{"compound": "tetragonal Sc2HfPd intermetallic", "space_group": "P4/mmm, no. 123", "method": "r²SCAN", "CIELAB lightness L*": 78, "CIELAB a*": 6, "yellowness (b*)": 3, "C* (CIELAB color)": 7}
{"compound": "4H-SiC", "space_group": "P63mc", "system": "As on Si's site next to a vacancy of Si", "method": "HSE06", "remark": "As_Si–v_Si can rearrange into a lower defect; another spin is within 0.1 eV", "net spin moment at charge -1 [μB]": 2}
{"compound": "HfRuAl3", "space_group": "Pm-3m", "method": "r²SCAN", "number of electrons in occupied 5d states per Hf atom": 3.2, "hafnium 5d band centre (filled states only, Fermi level at zero) [eV]": -2.94, "number of electrons in occupied 4d states per Ru atom": 7.6, "ruthenium 4d band centre (filled states only, Fermi level at zero) [eV]": -2.82, "number of electrons in occupied 3p states per Al atom": 2.1, "aluminum 3p band centre (filled states only, Fermi level at zero) [eV]": -3.86}
{"compound": "monoclinic Sr2Ir2In intermetallic", "space_group": "C2/c, no. 15", "method": "r²SCAN", "ħω_p [eV]": 2.62, "root-mean-square Fermi velocity [×10⁵ m/s]": 3.47, "bulk resistivity × electron mean free path [×10⁻¹⁶ Ω m²]": 28.0, "minimum unscreened plasma frequency [eV]": 2.01, "maximum plasma energy ħω_p [eV]": 3.20, "product of bulk resistivity and mean free path (ρ0λ) along the optimal axis [×10⁻¹⁶ Ω m²]": 20.6}
{"compound": "rhombohedral ordered Zr1.5Ti1.5Ir", "space_group": "R32, no. 155", "method": "r²SCAN", "volume [Å³ per atom]": 17.8}
{"compound": "orthorhombic HfCrB4 (hafnium chromium boride)", "space_group": "Pbam, no. 55", "method": "r²SCAN", "E_f [eV/atom]": -0.69}
{"compound": "hexagonal ordered Ba0.5Ca0.5As", "space_group": "P-62m, no. 189", "method": "HSE06 + spin-orbit coupling", "carrier concentration n = p in the undoped material at 300 K [cm⁻³]": 1.8e+15, "carrier concentration n = p in the undoped material at 600 K [cm⁻³]": 5.8e+17, "carrier concentration n = p in the undoped material at 900 K [cm⁻³]": 5.6e+18}
{"compound": "hexagonal KBaSb (potassium barium antimonide)", "space_group": "P6_3/mmc, no. 194", "system": "(11-20) face, 8.9 Å thick film", "method": "HSE06", "remark": "doubtful: it includes the strain energy of another functional's geometry", "surface energy [J/m2]": 0.43}
{"compound": "amorphous germanium-tellurium-selenium (7 at.% Ge, 38 at.% Te and 55 at.% Se)", "method": "r2SCAN+rVV10", "remark": "a learned potential made the glass", "specific heat capacity in the harmonic approximation at 100 K [J g⁻¹ K⁻¹]": 0.198, "specific heat capacity in the harmonic approximation at 150 K [J g⁻¹ K⁻¹]": 0.225, "specific heat capacity in the harmonic approximation at 200 K [J g⁻¹ K⁻¹]": 0.238, "specific heat capacity in the harmonic approximation at 250 K [J g⁻¹ K⁻¹]": 0.244, "specific heat capacity in the harmonic approximation at 300 K [J g⁻¹ K⁻¹]": 0.248, "specific heat capacity in the harmonic approximation at 400 K [J g⁻¹ K⁻¹]": 0.252}
{"compound": "tetragonal V2Co3 intermetallic", "space_group": "I4/mmm, no. 139", "method": "PBEsol", "minimum optical phonon frequency ω_min at the Γ point (imaginary modes negative) [cm⁻¹]": 101.2}
{"compound": "V11Mo", "space_group": "Immm", "method": "r²SCAN", "closest V–V contact distance [Å]": 2.56, "distance between the nearest vanadium and molybdenum atoms [Å]": 2.59}
{"compound": "MgCd4S3Te2", "space_group": "I-4m2", "method": "PET-OMat-S (machine-learned potential)", "minimum optical phonon frequency ω_min at the Γ point (imaginary modes negative) [cm⁻¹]": 33.92, "average κL at 300 K [W/m-K]": 4.879, "lattice thermal conductivity perpendicular to the c axis at 300 K [W/m-K]": 5.800, "κl,avg (300 K, no isotope scattering) [W/m-K]": 4.986}